{"formula": "PbZn5Pr2", "sg": "#63", "xc": "r2SCAN", "shear modulus [GPa]": 46.1, "Young's modulus [GPa]": 114, "Poisson ratio": 0.24, "density [g/cm³]": 7.97, "hydrostatic bulk modulus [GPa]": 72.4, "universal anisotropy index": 0.24}
{"formula": "MoSc", "sg": "#74", "xc": "r2SCAN", "shear modulus [GPa]": 54.7, "Young's modulus [GPa]": 140, "Poisson ratio": 0.28, "density [g/cm³]": 6.10, "hydrostatic bulk modulus [GPa]": 107, "universal anisotropy index": 0.14}
{"formula": "SrCoSn2", "sg": "Cmcm", "xc": "r2SCAN", "shear modulus [GPa]": 33.8, "Young's modulus [GPa]": 83.4, "Poisson ratio": 0.24, "density [g/cm³]": 6.71, "hydrostatic bulk modulus [GPa]": 49.9, "universal anisotropy index": 0.63}
{"formula": "SrBaSi", "sg": "#62", "xc": "r2SCAN", "shear modulus [GPa]": 16.8, "Young's modulus [GPa]": 42.3, "Poisson ratio": 0.26, "density [g/cm³]": 3.87, "hydrostatic bulk modulus [GPa]": 29.0, "universal anisotropy index": 0.17}
{"formula": "TcLa2C2", "sg": "#62", "xc": "r2SCAN", "shear modulus [GPa]": 45, "Young's modulus [GPa]": 115}
{"formula": "FeIr4B2", "sg": "P-3m1", "xc": "r2SCAN", "shear modulus [GPa]": 107, "Young's modulus [GPa]": 287}
{"formula": "cubic antiperovskite Mg3PN", "xc": "r2SCAN+rVV10", "shear modulus [GPa]": 87, "Young's modulus [GPa]": 203}
{"formula": "Y3Te2", "sg": "Pnma", "xc": "r2SCAN", "shear modulus [GPa]": 38, "Young's modulus [GPa]": 97}